DFT results

r2SCAN meta-GGA predicts that monoclinic GaNi2La2 (C2/c) has a bare Drude plasma energy of 2.63 eV, a minimum principal-axis bare plasma energy ħω_p,min of 2.53 eV, an energy of the lowest-lying plasmon of 12.42 eV, a plasmonic figure of merit −ε′/ε″ at 633 nm of 0.03, a fraction of incident sunlight absorbed by an opaque specimen of 40 % and a VLT (10 nm film) of 20 %.
r2SCAN meta-GGA predicts that tetragonal Cu2LiP2 (I4/mmm) has a bare Drude plasma energy of 4.90 eV, a minimum principal-axis bare plasma energy ħω_p,min of 4.84 eV, an energy of the lowest-lying plasmon of 18.43 eV, a fraction of incident sunlight absorbed by an opaque specimen of 55 %, a VLT (10 nm film) of 51 % and a spectral extent of optical hyperbolicity of 0.00 eV.
r2SCAN meta-GGA gives monoclinic InPt2Ca2Ge3 (Cm) a bare Drude plasma energy of 4.48 eV, a minimum principal-axis bare plasma energy ħω_p,min of 4.11 eV, an energy of the lowest-lying plasmon of 14.16 eV, a fraction of incident sunlight absorbed by an opaque specimen of 45 %, a VLT (10 nm film) of 30 % and a spectral extent of optical hyperbolicity of 0.00 eV.
r2SCAN meta-GGA gives W2Co3P (P63/mmc) a bare Drude plasma energy of 3.11 eV, a minimum principal-axis bare plasma energy ħω_p,min of 2.92 eV, a fraction of incident sunlight absorbed by an opaque specimen of 40 %, a VLT (10 nm film) of 17 %, a spectral extent of optical hyperbolicity of 0.00 eV and an avg. Im ε_inter for λ from 800 to 2500 nm of 52.
r2SCAN meta-GGA predicts that hexagonal Zr4SiC2P (P-6m2) has a bare Drude plasma energy of 3.17 eV, a minimum principal-axis bare plasma energy ħω_p,min of 1.75 eV, an energy of the lowest-lying plasmon of 18.68 eV, a plasmonic figure of merit −ε′/ε″ at 633 nm of 0.17, a fraction of incident sunlight absorbed by an opaque specimen of 47 % and a VLT (10 nm film) of 29 %.
r2SCAN meta-GGA predicts that tetragonal Cu4PtPd3 (P4/mmm) has a bare Drude plasma energy of 6.31 eV, a minimum principal-axis bare plasma energy ħω_p,min of 5.72 eV, a plasmonic figure of merit −ε′/ε″ at 633 nm of 0.53, a fraction of incident sunlight absorbed by an opaque specimen of 33 %, a VLT (10 nm film) of 29 % and a spectral extent of optical hyperbolicity of 0.00 eV.
r2SCAN meta-GGA gives tetragonal Zr2SiAsS2 (P-4m2) a bare Drude plasma energy of 4.15 eV, a minimum principal-axis bare plasma energy ħω_p,min of 1.26 eV, an energy of the lowest-lying plasmon of 19.64 eV, a fraction of incident sunlight absorbed by an opaque specimen of 52 %, a VLT (10 nm film) of 31 % and a spectral extent of optical hyperbolicity of 0.49 eV.
r2SCAN+rVV10 gives monoclinic Bi2GaMg3 (C2/m) a bare Drude plasma energy of 4.08 eV, a minimum principal-axis bare plasma energy ħω_p,min of 3.15 eV, an energy of the lowest-lying plasmon of 13.61 eV, a fraction of incident sunlight absorbed by an opaque specimen of 40 %, a VLT (10 nm film) of 12 % and a spectral extent of optical hyperbolicity of 0.00 eV.
r2SCAN meta-GGA gives orthorhombic Al2GaRu3 (Cmmm) a bare Drude plasma energy of 7.15 eV, a minimum principal-axis bare plasma energy ħω_p,min of 6.93 eV, an energy of the lowest-lying plasmon of 2.12 eV, a width of the transparent region above the plasmon frequency of 0.00 eV, a plasmonic figure of merit −ε′/ε″ at 633 nm of 1.0 and a fraction of incident sunlight absorbed by an opaque specimen of 32 %.
r2SCAN meta-GGA gives monoclinic W4Nb2Ta3 (C2/m) a bare Drude plasma energy of 6.51 eV, a minimum principal-axis bare plasma energy ħω_p,min of 5.76 eV, an energy of the lowest-lying plasmon of 23.66 eV, a plasmonic figure of merit −ε′/ε″ at 633 nm of 0.08, a fraction of incident sunlight absorbed by an opaque specimen of 35 % and a VLT (10 nm film) of 21 %.
r2SCAN meta-GGA gives monoclinic RhLaGeSi (P21/m) a bare Drude plasma energy of 2.78 eV, an energy of the lowest-lying plasmon of 15.56 eV, a fraction of incident sunlight absorbed by an opaque specimen of 49 %, a VLT (10 nm film) of 28 %, a spectral extent of optical hyperbolicity of 0.00 eV and an avg. Im ε_inter for λ from 800 to 2500 nm of 27.
r2SCAN meta-GGA gives tetragonal ZnPtPdMg (I-4m2) a bare Drude plasma energy of 6.93 eV, a minimum principal-axis bare plasma energy ħω_p,min of 5.98 eV, an energy of the lowest-lying plasmon of 15.99 eV, a plasmonic figure of merit −ε′/ε″ at 633 nm of 0.63, a fraction of incident sunlight absorbed by an opaque specimen of 31 % and a VLT (10 nm film) of 33 %.